With rigid-ion Morse (force field), we obtain for Ba2SiO4 (Fddd) a unit-cell volume of 998.6 Å³ and a number of atoms in the cell of 56. Calculations on tetragonal ZnCo2Nb (P4/mmm) with r2SCAN yield a unit-cell volume of 52.72 Å³, a number of formula units Z of 1 and a volume per atom of 13.18 Å³. Calculations on hexagonal titanium(II) telluride (P63/mmc) with r2SCAN+rVV10 yield a cell volume of 90.72 Å³ and a number of formula units Z of 2. Calculations on calcite-type iron(III) borate with AM05 yield a unit cell volume (hexagonal axes, 30 atoms) of 265.2 Å³.